First-principles data

rhombohedral GeSi3 (R-3m) / MACE-MPA-0 (machine-learned potential) / conventional cell volume (hexagonal axes) 505.7 Å³ / number of formula units Z 6 / volume per atom 21.07 Å³
ScMgNb2Al3 (P-6m2) / DFT-r2SCAN / cell volume (Z = 1) 125.0 Å³
tetragonal Co-Cu-Be-Al compound Co3Cu2Be2Al2 (I4/mmm) / DFT-r2SCAN / volume of the conventional unit cell 185.9 Å³ / number of atoms in the cell 18
orthorhombic Zr-Ti-Mo-Zn compound ZrTi2MoZn2 (Cmmm) / r2SCAN+SOC / cell volume V (Z = 2) 198.8 Å³
rhombohedral lanthanum carbide La3C (R-3m) / DFT-PBEsol / cell volume V (hexagonal axes, 12 atoms) 330.5 Å³
rhombohedral scandium germanide Sc3Ge2 (R3m) / DFT-r2SCAN / cell volume (hexagonal axes, 150 atoms) 2992 Å³
orthorhombic W-Ru-Al compound WRu2Al6 (Fmmm) / PET-OMat-S (machine-learned potential) / unit cell volume 524.5 Å³ / number of formula units Z 4
cubic Ta-Mo compound TaMo3 (Fm-3m) / DFT-PBEsol / unit cell volume (16 atoms) 252.9 Å³
hexagonal cesium auride (P6_3/mmc) / DFT-r2SCAN / unit cell volume 161.7 Å³ / number of formula units Z 2
B20 PtAl (P213) / WC / volume of the conventional unit cell 115.8 Å³ / number of formula units Z 4 / volume per atom 14.48 Å³
hexagonal La-Rh-Ir compound LaRh2Ir3 (P6/mmm) / DFT-r2SCAN / unit-cell volume 105.2 Å³ / number of formula units Z 1
rhombohedral scandium indium gallium oxide ScInGa2O6 (R3) / DFT-PBEsol / cell volume (hexagonal axes, 30 atoms) 325.4 Å³ / volume per atom 10.85 Å³
monoclinic thallium bismuth oxide TlBiO2 (C2/c) / DFT-r2SCAN / conventional cell volume 350.9 Å³ / number of atoms in the cell 16
Fe4CoO5 (I4/mmm) / DFT-PBEsol / volume of the unit cell (20 atoms) 189.9 Å³ / volume per atom 9.497 Å³
SrPbRu2O6 (Fm-3m) / DFT-PBE / unit cell volume 503.3 Å³ / number of formula units Z 4 / volume per atom 12.58 Å³
monoclinic Ge5SSe2Te2 (Cm) / HSE12s / unit-cell volume (20 atoms) 493.5 Å³
rhombohedral Al4C3 (R-3m) / DFT-HSE06 / unit cell volume (hexagonal axes, 21 atoms) 239.6 Å³ / volume per atom 11.41 Å³
tetragonal magnesium zinc sulfide Mg3ZnS4 (I-42m) / PET-MAD-S 1.6+D3(BJ) (machine-learned potential) / volume of the unit cell 344.6 Å³ / number of formula units Z 2 / volume per atom 21.54 Å³
tetragonal NdLiOS (P4/nmm) / DFT-PBEsol / unit cell volume 127.7 Å³ / number of formula units Z 2 / volume per atom 15.96 Å³
cubic Cr-Ru compound CrRu3 (Pm-3m) / HSEsol / volume of the conventional unit cell (Z = 1) 50.33 Å³
ordered Hf0.5Zr0.5O2 (P-4m2) / WC / unit-cell volume 66.15 Å³ / number of atoms in the cell 6
orthorhombic Mg-In-Sn compound Mg2InSn3 (Cmmm) / DFT-r2SCAN / unit cell volume (12 atoms) 295.4 Å³
orthorhombic Ta-Al compound Ta3Al5 (Pmmm) / MACE-MPA-0 (machine-learned potential) / unit cell volume 130.0 Å³ / number of atoms in the cell 8 / volume per atom 16.25 Å³
orthorhombic Cd2HgZnSeTe3 (Pmm2) / DFT-HSE06 / unit cell volume (8 atoms) 257.0 Å³
tetragonal rubidium tetrafluoroaluminate (P4/mbm) / DFT (LDA) / unit cell volume 155.0 Å³ / number of formula units Z 2
rhombohedral barium lutetium titanium oxide Ba4Lu2Ti2O11 (R32) / DFT-HSE06 / unit cell volume (hexagonal axes) 928.5 Å³ / number of formula units Z 3
tetragonal potassium chromium fluoride KCr2F6 (P4/mmm) / DFT-r2SCAN / cell volume 125.9 Å³ / number of atoms in the cell 9
monoclinic manganese bismuth selenide (C2/m) / DFT-r2SCAN / cell volume 762.2 Å³ / number of formula units Z 4
Pd5NiGeSi2 (Amm2) / DFT-r2SCAN / unit cell volume 252.1 Å³ / number of atoms in the cell 18
tetragonal Mg-Ti-Cu compound MgTi2Cu3 (P4/mmm) / DFT-r2SCAN / unit cell volume (6 atoms) 87.95 Å³ / volume per atom 14.66 Å³
triclinic uranyl sulfate (P-1) / r2SCAN+rVV10 / unit-cell volume (Z = 2) 228.3 Å³ / volume per atom 14.27 Å³
triclinic lutetium iron vanadium oxide Lu4FeVO10 (P1) / r2SCAN+U / volume of the unit cell 771.2 Å³ / number of formula units Z 4 / volume per atom 12.05 Å³